Cs2LiCrH6 (P-3m1), no spin / PBEsol / energy relative to the ferromagnetic start 1919 meV per Cr atom